Computed values

We ran r²SCAN+rVV10 on Tl<sub>4</sub>PoSe<sub>5</sub> in I4/m, no. 87 and found that its energy above the convex hull is 35 meV/atom, its crystal binding energy relative to isolated atoms is 2.85 eV per atom, its N(E<sub>F</sub>) is 0.49 per eV per atom, its bare electronic specific heat coefficient γ is 11.4 mJ/(mol K²), its crystallographic density D<sub>x</sub> is 8.46 g/cc and its formation energy E<sub>f</sub> calculated with spin–orbit coupling (SOC) is -0.262 eV per atom. When Hf<sub>2</sub>Rh<sub>2</sub>Ag in P4/mbm, no. 127 is calculated with r2SCAN meta-GGA, the energy above the convex hull is 111 meV/atom, the crystal binding energy relative to isolated atoms is 5.94 eV per atom, the N(E<sub>F</sub>) is 0.66 per eV per atom, the bare electronic specific heat coefficient γ is 7.75 mJ/(mol K²), the crystallographic density D<sub>x</sub> is 12.5 g/cc and the formation energy E<sub>f</sub> calculated with spin–orbit coupling (SOC) is -0.650 eV per atom. We ran r2SCAN meta-GGA on MnCu2Zn in Pmn21 and found that its energy above the convex hull is 34 meV/atom, its crystal binding energy relative to isolated atoms is 3.19 eV per atom, its N(E<sub>F</sub>) is 0.32 per eV per atom, its bare electronic specific heat coefficient γ is 2.96 mJ/(mol K²) and its crystallographic density D<sub>x</sub> is 8.02 g/cc. We ran r²SCAN+rVV10 on La3IrSb in Pnma and found that its energy above the convex hull is 0.0 meV/atom, its crystal binding energy relative to isolated atoms is 5.64 eV per atom, its N(E<sub>F</sub>) is 0.81 per eV per atom, its bare electronic specific heat coefficient γ is 9.55 mJ/(mol K²), its crystallographic density D<sub>x</sub> is 7.99 g/cc and its formation energy E<sub>f</sub> calculated with spin–orbit coupling (SOC) is -1.019 eV per atom. We ran r2SCAN meta-GGA on YRhSi in P4/nmm and found that its energy above the convex hull is 43 meV/atom, its crystal binding energy relative to isolated atoms is 5.81 eV per atom, its N(E<sub>F</sub>) is 0.42 per eV per atom, its bare electronic specific heat coefficient γ is 2.97 mJ/(mol K²) and its crystallographic density D<sub>x</sub> is 6.47 g/cc. We ran r2SCAN meta-GGA on Ba<sub>3</sub>CaSb<sub>2</sub>O<sub>6</sub> in P-3m1, no. 164 and found that its energy above the convex hull is 81 meV/atom, its crystal binding energy relative to isolated atoms is 4.92 eV per atom, its N(E<sub>F</sub>) is 0.26 per eV per atom, its bare electronic specific heat coefficient γ is 7.4 mJ/(mol K²), its crystallographic density D<sub>x</sub> is 5.93 g/cc and its formation energy E<sub>f</sub> calculated with spin–orbit coupling (SOC) is -2.390 eV per atom. We ran r2SCAN meta-GGA on Zr<sub>2</sub>BBi in P6<sub>3</sub>/mmc, no. 194 and found that its energy above the convex hull is 73 meV/atom, its crystal binding energy relative to isolated atoms is 5.60 eV per atom, its N(E<sub>F</sub>) is 0.51 per eV per atom, its bare electronic specific heat coefficient γ is 4.84 mJ/(mol K²), its crystallographic density D<sub>x</sub> is 8.39 g/cc and its formation energy E<sub>f</sub> calculated with spin–orbit coupling (SOC) is -0.626 eV per atom. When AgSnSb2Te4 in P2/m is calculated with r²SCAN+rVV10, the energy above the convex hull is 76 meV/atom, the crystal binding energy relative to isolated atoms is 2.86 eV per atom, the N(E<sub>F</sub>) is 0.60 per eV per atom, the bare electronic specific heat coefficient γ is 11.36 mJ/(mol K²), the crystallographic density D<sub>x</sub> is 6.93 g/cc and the formation energy E<sub>f</sub> calculated with spin–orbit coupling (SOC) is -0.076 eV per atom. We ran r2SCAN meta-GGA on Ti2NbSn in Ama2 and found that its energy above the convex hull is 56 meV/atom, its crystal binding energy relative to isolated atoms is 5.07 eV per atom, its N(E<sub>F</sub>) is 1.09 per eV per atom, its bare electronic specific heat coefficient γ is 10.28 mJ/(mol K²), its crystallographic density D<sub>x</sub> is 6.99 g/cc and its formation energy E<sub>f</sub> calculated with spin–orbit coupling (SOC) is -0.302 eV per atom. We ran r2SCAN meta-GGA on Au<sub>2</sub>InTe in P4/mmm, no. 123 and found that its energy above the convex hull is 129 meV/atom, its crystal binding energy relative to isolated atoms is 2.99 eV per atom, its N(E<sub>F</sub>) is 0.37 per eV per atom, its bare electronic specific heat coefficient γ is 3.48 mJ/(mol K²), its crystallographic density D<sub>x</sub> is 11.2 g/cc and its formation energy E<sub>f</sub> calculated with spin–orbit coupling (SOC) is -0.098 eV per atom. We ran r2SCAN meta-GGA on Sc<sub>6</sub>Sb<sub>5</sub>Se in C2/m, no. 12 and found that its energy above the convex hull is 3 meV/atom, its crystal binding energy relative to isolated atoms is 4.53 eV per atom, its N(E<sub>F</sub>) is 0.23 per eV per atom, its bare electronic specific heat coefficient γ is 6.5 mJ/(mol K²), its crystallographic density D<sub>x</sub> is 5.39 g/cc and its formation energy E<sub>f</sub> calculated with spin–orbit coupling (SOC) is -1.242 eV per atom. We ran r2SCAN meta-GGA on Ba2SrMgIn2 in Pmc21 and found that its energy above the convex hull is 69 meV/atom, its crystal binding energy relative to isolated atoms is 2.43 eV per atom, its N(E<sub>F</sub>) is 1.05 per eV per atom, its bare electronic specific heat coefficient γ is 14.82 mJ/(mol K²) and its crystallographic density D<sub>x</sub> is 4.53 g/cc.